According to DFT (PBEsol), Ni2Bi (space group Fd-3m, cubic) has a conventional cell volume (24 atoms) of 363.8 Å³ and a volume per atom of 15.16 Å³.
According to HISS, BaAuZn2 (space group R3m, rhombohedral) has a volume of the conventional unit cell (hexagonal axes, Z = 3) of 312.5 Å³ and a volume per atom of 26.04 Å³.
At the HSE06 hybrid DFT level, ScSbS3 (space group P21/m) shows a unit cell volume of 252.4 Å³, a number of atoms in the cell of 10 and a volume per atom of 25.24 Å³.
At the r2SCAN meta-GGA level, KTaO3 (space group P4mm, tetragonal) shows a cell volume (Z = 1) of 63.53 Å³ and a volume per atom of 12.71 Å³.
At the DFT (PBE) level, LiLa2TaO6 (space group P21/c) shows a volume of the conventional unit cell (Z = 2) of 265.4 Å³.
At the DFT (PBE) level, NiCl3 (space group Fdd2, orthorhombic) shows a conventional cell volume (64 atoms) of 1459 Å³.
At the PBE+D3(BJ) level, HfMoSe4 (space group P2/m, monoclinic) shows a volume of the conventional unit cell of 127.2 Å³ and a number of formula units Z of 1.
According to HSE12, Ga3N2Sb (space group Cm, monoclinic) has a unit-cell volume of 386.5 Å³ and a number of formula units Z of 4.
At the DFT-LDA level, YInN2 (space group I-42d, tetragonal) shows a volume of the unit cell of 257.1 Å³ and a number of atoms in the cell of 16.
At the Stillinger-Weber (force field) level, wurtzite HgTe (space group P63mc, hexagonal) shows a volume of the unit cell of 135.0 Å³ and a number of formula units Z of 2.
According to r2SCAN meta-GGA, PdAlO2 (space group R-3m, rhombohedral) has a cell volume V (hexagonal axes, 12 atoms) of 124.3 Å³.
According to SevenNet-0 (machine-learned potential), ZrCrN2 (space group P-6m2, hexagonal) (remark: not the ground state) has a cell volume V of 50.81 Å³ and a number of atoms in the cell of 4.
According to r2SCAN+SOC, Ir2CuAl6 (space group P-3m1, trigonal) has a conventional cell volume (9 atoms) of 148.1 Å³ and a volume per atom of 16.46 Å³.
According to DFT (PBEsol), Ag2ClBr (space group R-3m, rhombohedral) has a unit-cell volume (hexagonal axes) of 257.8 Å³, a number of formula units Z of 3 and a volume per atom of 21.49 Å³.
At the HSEsol level, WI2Cl4 (space group P-1, triclinic) shows a unit cell volume of 215.9 Å³ and a number of atoms in the cell of 7.
According to SevenNet-0 (machine-learned potential), SbNbTe4 (space group Cmmm, orthorhombic) (remark: doubtful: it relaxed to a cell whose proportions differ from the given one's by over 8%) has a unit-cell volume of 415.2 Å³, a number of formula units Z of 2 and a volume per atom of 34.60 Å³.
At the MACE-MPA-0 (machine-learned potential) level, TaNbN2 (space group C2/m) shows a cell volume of 181.8 Å³ and a number of formula units Z of 4.
At the DFT-LDA level, CoNiAl2 (space group P4/mmm) shows a unit cell volume of 44.24 Å³, a number of atoms in the cell of 4 and a volume per atom of 11.06 Å³.
According to r2SCAN meta-GGA, MgPtMoO6 (space group P2/c, monoclinic) has a cell volume (36 atoms) of 389.9 Å³ and a volume per atom of 10.83 Å³.
According to r2SCAN meta-GGA, Li4TaB4 (space group P-3m1, trigonal) has a unit cell volume (9 atoms) of 116.4 Å³.
According to r2SCAN meta-GGA, BaAg2MnO4 (space group I222, orthorhombic) has a unit cell volume of 241.7 Å³ and a number of formula units Z of 2.
According to r2SCAN+rVV10, K2NbBr4F2 (space group C2/m, monoclinic) has a volume of the unit cell (Z = 2) of 480.8 Å³.
At the r2SCAN meta-GGA level, CaNiSi (space group Pnma, orthorhombic) shows a unit cell volume (12 atoms) of 229.0 Å³.
At the r2SCAN meta-GGA level, MnAl2VSe5 (space group P3m1, trigonal) shows a unit cell volume (Z = 1) of 207.9 Å³.